crystal; symmetry; theory; result
SrIr₂O₆; P3̄1m, No. 162; MS-B86bl; "volume of the unit cell 130.5 Å³; number of formula units Z 1"
Fe₂Co₂Al₇; C2/m, No. 12; EAM (force field); volume of the unit cell (22 atoms) 332.9 Å³
ScZrRu₂; Fm3̄m, No. 225; DFT-r2SCAN; "volume of the unit cell 268.0 Å³; number of formula units Z 4"
SrCdSn; P6₃mc, No. 186; DFT-r2SCAN; volume of the unit cell (6 atoms) 175.5 Å³
BaMgGa₃; I4̄m2, No. 119; AM05; volume of the unit cell (10 atoms) 230.8 Å³
GeSb₂; P3̄m1, No. 164; r2SCAN+rVV10; "volume of the unit cell (Z = 1) 75.93 Å³; volume per atom 25.31 Å³"
Cd5Hg2S7; R3m; DFT-PBEsol; "volume of the unit cell (hexagonal axes) 1051 Å³; number of formula units Z 3"
BaCo₂Nb₂O₈; I4₁/acd, No. 142; r2SCAN+U; "volume of the unit cell (104 atoms) 1425 Å³; volume per atom 13.70 Å³"